Computed values

K2(H6TeO6)(SeO4) (C2/c) / r²SCAN / vibrational entropy (50 K): 46 J/(mol K) / vibrational entropy (100 K): 122 J/(mol K) / vibrational entropy (200 K): 254 J/(mol K) / vibrational entropy (298 K): 360 J/(mol K) / vibrational entropy (600 K): 602 J/(mol K) / vibrational entropy (1000 K): 812 J/(mol K)
AgScTe₂ (P-3m1) / r2SCAN+rVV10, quasi-harmonic to first order, at constant pressure, with the electrons' part, if any / heat capacity at constant pressure at 300 K by r2SCAN: 100.4 J/(mol K)
Co₃Rh₄O₁₂ (Im-3) / r2SCAN+U / energy above hull: 123 meV/atom / states at Fermi level: 0.25 per eV per atom / unenhanced Sommerfeld coefficient: 11.2 mJ/(mol K²) / density: 6.55 g/cm³
Ta2FeSi2 (P4/mbm) / PBEsol+DMFT / electronic heat capacity coefficient γ: 2.415 mJ/(mol K²)
Zr₄C₂ON (P2/m) / r²SCAN / energy above hull: 15 meV/atom / cohesive energy: 7.46 eV/atom / states at Fermi level: 0.27 per eV per atom / unenhanced Sommerfeld coefficient: 5.12 mJ/(mol K²) / density: 6.90 g/cm³
MgHfAu₂ (Fm-3m) / GGA-PBEsol / lowest optical phonon at the zone centre (negative if imaginary): 71.18 cm⁻¹ / mean linear thermal expansion coefficient at 300 K: 11.33 10⁻⁶/K / mean Grüneisen parameter at 300 K: 2.077 / heat capacity at constant pressure at 300 K: 99.36 J/(mol K) / entropy at 298.15 K: 177.12 J/(mol K)
YNiCu (Pmma), biaxial ε∥ = -1%, (100) plane / PBEsol+DMFT / electronic heat capacity coefficient γ: 6.450 mJ/(mol K²)
ZnSn₂ (Fm-3m) / r²SCAN / energy above hull: 158 meV/atom / cohesive energy: 2.51 eV/atom / states at Fermi level: 0.31 per eV per atom / unenhanced Sommerfeld coefficient: 2.19 mJ/(mol K²) / density: 6.72 g/cm³ / formation energy with spin-orbit coupling: 0.160 eV/atom